cubic Cu2LiF4 in #227 was studied in PBEsol, where its cell volume equals 628.7 Å³, its number of atoms in the cell equals 56 and its volume per atom equals 11.23 Å³.
trigonal PtK2C2 in #164 was studied in CHGNet 0.3.0+D3(BJ) (machine-learned potential), where its cell volume (5 atoms) equals 114.8 Å³ and its volume per atom equals 22.97 Å³.
Sr2MnOS3 in P2 was studied in r²SCAN, where its unit cell volume (28 atoms) equals 600.3 Å³ and its volume per atom equals 21.44 Å³.
Within HSE06, ZnInGaTe3S in P1 is found to have a volume of the conventional unit cell (Z = 1) of 210.9 Å³.
Within r2SCAN+D3(BJ), rhombohedral AlInO3 in #160 is found to have a cell volume V (hexagonal axes, Z = 3) of 176.1 Å³.
monoclinic YLa3O6 in #8 was studied in PET-OMat-S (machine-learned potential), where its cell volume V (20 atoms) equals 318.3 Å³.
Within r2SCAN+rVV10, cubic Mo4SiSe8 in #216 is found to have a cell volume (Z = 4) of 1048 Å³ and a volume per atom of 20.15 Å³.
rhombohedral lanthanum iron oxide was studied in PBE+U, where its unit cell volume (hexagonal axes, Z = 6) equals 372.0 Å³ and its volume per atom equals 12.40 Å³.
Lu3Pt4Al7 in Immm was studied in r²SCAN, where its unit cell volume equals 497.8 Å³ and its number of atoms in the cell equals 28.
V4CoNi3Cu4 in P-1 was studied in r²SCAN, where its unit-cell volume (24 atoms) equals 280.6 Å³.
Within PBEsol, rhombohedral LaRbS2 in #166 is found to have a unit cell volume (hexagonal axes) of 356.7 Å³ and a number of atoms in the cell of 12.
orthorhombic AlNaK2P2 in #72 was studied in vdW-DF3-opt2, where its cell volume V (24 atoms) equals 591.6 Å³.
orthorhombic Ir5Sr2B4 in #69 was studied in r²SCAN, where its unit cell volume (44 atoms) equals 634.9 Å³.
Within PBEsol, monoclinic Bi2Rh2Sr in #11 is found to have a unit cell volume (10 atoms) of 237.6 Å³.
Within r2SCAN+D3(BJ), cubic Ge5C3 in #215 is found to have a unit-cell volume of 114.9 Å³ and a number of atoms in the cell of 8.
Within PET-MAD-S 1.6 (machine-learned potential), orthorhombic TiAu2Cs2S4 in #21 is found to have a cell volume V (Z = 2) of 488.8 Å³.
monoclinic Mo2W3Ge2Si8 in #12 was studied in PBEsol, where its volume of the conventional unit cell equals 409.0 Å³ and its number of formula units Z equals 2.
Within PET-OMat-S (machine-learned potential), tetragonal MgNaAs in #129 is found to have a conventional cell volume of 140.5 Å³ and a number of atoms in the cell of 6.
orthorhombic BeIBr in #33 was studied in HSE06+D3, where its volume of the conventional unit cell (Z = 12) equals 1065 Å³ and its volume per atom equals 29.57 Å³.
MoAsP in P1 was studied in PET-OMat-S (machine-learned potential), where its unit-cell volume equals 191.9 Å³ and its number of atoms in the cell equals 12.
Within r²SCAN, HfNiSb in Pnma is found to have a unit-cell volume (Z = 4) of 208.6 Å³.
Within PBEsol, rhombohedral Al4CdAs4Se in #160 is found to have a conventional cell volume (hexagonal axes) of 711.4 Å³ and a number of atoms in the cell of 30.
Within TM, HfZrCu4 in F-43m is found to have a unit-cell volume of 345.9 Å³ and a number of formula units Z of 4.
Within r2SCAN+SOC, tetragonal ZnRh3 in #123 is found to have a volume of the unit cell of 54.45 Å³ and a number of atoms in the cell of 4.